Calculated properties

formula	symmetry	theory	remark	result
Zr₂S	Cmcm	GFN1-xTB (tight binding)	-	unit cell volume 297.6 Å³; number of formula units Z 4; volume per atom 24.80 Å³
NaAsSe2	Pbca	r2SCAN+D4	-	volume of the unit cell 1670 Å³; number of atoms in the cell 64
B2 CoHf	-	LDA	not the ground state	unit cell volume (Z = 1) 29.08 Å³; volume per atom 14.54 Å³
LaMn₂SbAs	Cmcm	HISS	doubtful	cell volume V (20 atoms) 477.0 Å³
Sr₂PtH₄	I4/mmm	PBEsol	-	unit cell volume 197.1 Å³; number of formula units Z 2; volume per atom 14.08 Å³
MgZnCd₂Te₄	Cm	PBEsol+D3(BJ)	-	volume of the unit cell 494.7 Å³; number of formula units Z 2
Co₂MnO₅(OH)	Pmn2₁	r2SCAN+rVV10	-	volume of the conventional unit cell 158.4 Å³; number of formula units Z 2
La2ZnTiO6	R-3	r2SCAN	-	volume of the conventional unit cell (hexagonal axes, 30 atoms) 368.4 Å³
Be₂BrF₃	P2₁	r2SCAN	-	cell volume V (Z = 2) 174.1 Å³
AuSb2	Fm-3m	revPBE+D3(BJ)	-	unit cell volume 306.2 Å³; number of formula units Z 4
BaB₂Se₆	Cmce	r2SCAN+rVV10	-	cell volume V 892.8 Å³; number of formula units Z 4
Ge2Ga2S5	P-3m1	LDA	-	unit cell volume 163.5 Å³; number of formula units Z 1; volume per atom 18.17 Å³
Ti2CoNiPt4Al4	Cm	MACE-MPA-0 (machine-learned potential)	-	unit cell volume 343.6 Å³; number of formula units Z 2
LiMnPd2O6	C2/m	r2SCAN+U	-	unit cell volume (20 atoms) 227.2 Å³; volume per atom 11.36 Å³
BiSBr	P2₁/m	SCAN+rVV10	-	conventional cell volume (6 atoms) 181.0 Å³
Fe2CoNi	Amm2	r2SCAN	doubtful: it relaxed to a cell whose proportions differ from the given one's by over 8%	unit-cell volume 274.3 Å³; number of atoms in the cell 24
BiBO3	R-3c	r2SCAN+rVV10	-	unit-cell volume (hexagonal axes) 387.3 Å³; number of atoms in the cell 30
Mn₃MoN₄	I-43m	r2SCAN	-	cell volume (Z = 8) 606.7 Å³
ScFeGe	P-62m	PBE	-	unit cell volume (Z = 3) 144.4 Å³
Ti₅Mn₂In₃	P4/mmm	r2SCAN	-	cell volume V 172.2 Å³; number of formula units Z 1
Sc2Zr12Ni10Cu41	P-6	r2SCAN	-	conventional cell volume (65 atoms) 876.2 Å³
Sc₂GeTe	R-3m	r2SCAN	-	volume of the conventional unit cell (hexagonal axes) 280.7 Å³; number of atoms in the cell 12
Sn₃O₅Te	P2/m	r2SCAN+rVV10	-	unit cell volume 1125 Å³; number of atoms in the cell 72; volume per atom 15.62 Å³
Ag₃B₂	P4/mbm	r2SCAN	-	unit cell volume 131.9 Å³; number of formula units Z 2
AgSn	P3m1	PET-OMAD-S (machine-learned potential)	-	unit cell volume 85.53 Å³; number of atoms in the cell 4
SrIrZn	P-6m2	mBEEF	-	unit cell volume (3 atoms) 68.88 Å³
Ta₂NbCl₇	I4/mmm	r2SCAN+rVV10	-	unit cell volume 960.0 Å³; number of atoms in the cell 40; volume per atom 24.00 Å³
tetragonal BaO2	I4/mmm	PBEsol	-	cell volume V 97.72 Å³; number of atoms in the cell 6
KLiTlAs	R3m	LDA	-	unit cell volume (hexagonal axes) 314.5 Å³; number of formula units Z 3
Ba₂BiNbO₆	C2/m	r2SCAN	-	cell volume V 315.5 Å³; number of formula units Z 2; volume per atom 15.78 Å³
AgBiW₂O₈	P-1	r2SCAN	-	cell volume V (12 atoms) 162.9 Å³
inverse perovskite Sr₃SbN	-	r2SCAN+rVV10	-	cell volume 137.6 Å³; number of atoms in the cell 5